Compound & Symmetry & Case & Functional & Remark & Result \\
\hline
PbInSeI & R3m, rhombohedral & temperature: 300 & Boltzmann equation in PET-MAD, on a structure that the potential relaxed and DFT didn't & - & coherence (tunnelling) conductivity normalised to total κ$_{L}$ at 300 K (BTE, MLIP force constants) 13.00 %; τ$_{4ph}$⁻¹/τ$_{tot}$⁻¹ for heat-carrying phonons at T = 300 K (machine-learned potential, Boltzmann equation) 14.0 %; thermal-conductivity-weighted median phonon mean free path at 300 K from the BTE with a machine-learning interatomic potential 7.3 nm; lattice thermal conductivity κ$_{a}$ at 300 K (Boltzmann transport, ML potential) 0.70 W/mK; lattice thermal conductivity along the b axis at 300 K from the Boltzmann transport equation with a machine-learning potential 0.70 W/mK; lattice thermal conductivity κ$_{L}$ in the c direction at 300 K from the phonon BTE with a machine learning interatomic potential 0.47 W/mK \\
Zr$_{3}$Cu$_{2}$NiGa$_{3}$ & P$\bar{6}$2m, hexagonal & - & BEEF-vdW & - & DOS within ~0.2 eV of E$_{F}$ 0.545 states/eV per atom \\
ordered Ta$_{0.5}$Nb$_{0.5}$O$_{2}$ & C2/m, monoclinic & - & r²SCAN & - & bulk modulus B 188 GPa \\
MgP4 & P41212 & - & r²SCAN & - & closest P–P contact distance 2.19 angstrom; nearest-neighbour bond length d(Mg–P) 2.63 angstrom \\
Au$_{6}$InGe$_{2}$ & C2/m, monoclinic & - & r²SCAN & - & average Bader charge of Au -0.34 e; average Bader charge of In 0.85 e; average Bader charge of Ge 0.60 e \\
LaGaPo$_{2}$ & R$\bar{3}$m, rhombohedral & - & r2SCAN+rVV10 shifted to the HSE06 gap & - & ordinary index n$_{o}$ at 589 nm (E ⊥ c) 4.73; refractive index at 589 nm for light polarized along c 4.50 \\
Fe(110)/1L Sb$_{2}$Te$_{3}$ & - & - & r2SCAN+rVV10 & the sheet didn't stay whole & work per unit area to rigidly separate the interface 1.65 J m-2; height of the monolayer above the substrate surface 2.28 angstrom; contact work function 5.03 eV; ΔE$_{vac}$ on adding the sheet -0.701 eV \\
Th5PSe4 & I4/mmm & - & r2SCAN+rVV10 & - & formation energy per atom -1.75 eV per atom \\
HfO$_{2}$ deposited on Si & - & - & dielectric-dependent PBE0 & a learned potential made the glass; this method failed its lab check & calculated electronic band gap of the insulating layer 6.232 eV \\
Zr9Al4O3 & P63/mmc & - & r²SCAN & - & average interband dielectric loss factor ε″ over the 800–2500 nm band 35 \\
BaAs$_{2}$O$_{6}$ & C2/c, monoclinic & at 300 K & r²SCAN & - & median heat-carrier speed in the least thermally conductive direction 1.5 km/s; median τ$_{ph}$ (heat carriers, lowest-κ direction) 11 ps \\
ZnAlSbTe & R3m, rhombohedral & hole carriers & HSE06 + SOC & - & thermopower S with 1e+18 carriers/cm³ at 300 K 392 μV K⁻¹; thermopower S with 1e+19 carriers/cm³ at 300 K 216 μV K⁻¹; thermopower S with 1e+20 carriers/cm³ at 300 K 91 μV K⁻¹; thermopower S with 1e+21 carriers/cm³ at 300 K 27 μV K⁻¹ \\
Y2PdZn3Ga4 & P-4m2 & - & r²SCAN & - & occupation n_4s per Ga atom 1.3; normalized first moment of the occupied Ga 4s projected density of states about E$_{F}$ -6.80 eV; occupation n_4p per Ga atom 2.7; normalized first moment of the occupied Ga 4p projected density of states about E$_{F}$ -3.08 eV \\
PdAuBi & I4mm, tetragonal & - & r²SCAN & - & imaginary dielectric function ε$_{2}$ (interband only) at 0.5 eV 32; imaginary dielectric function ε$_{2}$ (interband only) at 0.75 eV 31; imaginary dielectric function ε$_{2}$ (interband only) at 1 eV 29; imaginary dielectric function ε$_{2}$ (interband only) at 1.25 eV 24; imaginary dielectric function ε$_{2}$ (interband only) at 1.5 eV 19; imaginary dielectric function ε$_{2}$ (interband only) at 2 eV 20 \\
Cs$_{3}$Sm$_{3}$ZrS$_{8}$ & R$\bar{3}$m, rhombohedral & - & r2SCAN+rVV10 & - & nearest-neighbour bond length d(Zr–S) 2.61 angstrom; nearest-neighbour bond length d(Sm–S) 2.78 angstrom; nearest-neighbour bond length d(Cs–S) 3.46 angstrom \\
AgIn$_{x}$Ga$_{1-x}$Se$_{2}$ (x = 0.5) & I$\bar{4}$2d, tetragonal & chemically disordered alloy & r2SCAN+rVV10 & - & average first-neighbour In–Se interatomic distance 2.59 angstrom; average first-neighbour Ga–Se interatomic distance 2.42 angstrom \\
CuPdP2O7 & Cc & - & r2SCAN+rVV10 & - & maximum magnetic moment on an individual atom 0.72 μB; volume magnetization μ$_{0M}$ 0.00 T; energy of the lowest non-ferromagnetic order relative to the ferromagnetic state -1.3 meV per magnetic atom \\
SrMnC & P4/nmm, tetragonal & - & r2SCAN+rVV10 & - & average Bader charge of Sr 1.03 e; average Bader charge of Mn 0.80 e; average Bader charge of C -1.73 e \\
half-Heusler lanthanum platinum bismuthide & F$\bar{4}$3m, cubic & - & r²SCAN & - & shear modulus G 35 GPa; tensile modulus 93 GPa \\
Sr3GaP3 & Cmce & - & HSE06 + SOC & - & intrinsic σ/τ at 900 K 0.0011 ×10¹⁸ per Ω m s \\
SrCeScO$_{4}$ & Cmc2$_{1}$, orthorhombic & - & r2SCAN+U & - & nearest-neighbour bond length d(Sc–O) 2.04 angstrom; nearest-neighbour bond length d(Ce–O) 2.27 angstrom; nearest-neighbour bond length d(Sr–O) 2.37 angstrom \\
LuOBr & Pmmn & on the lattice of ScOBr & r2SCAN+D3(BJ) & - & m$_{e}$* 0.70 mₑ \\
MnPd$_{5}$In$_{4}$ & P4/mmm, tetragonal & - & r²SCAN & - & occupation n_5p per In atom 2.1; normalized first moment of the occupied In 5p projected density of states about E$_{F}$ -3.89 eV \\
Ti2Cr2N3 & I4/mmm & - & PBEsol+DMFT & - & highest long-lived on-site d-electron moment in the paramagnetic (PM) phase 1.161 μB; largest instantaneous d-electron local moment 2.270 μB; quasiparticle mass enhancement factor m*/m$_{b}$ 2.267 \\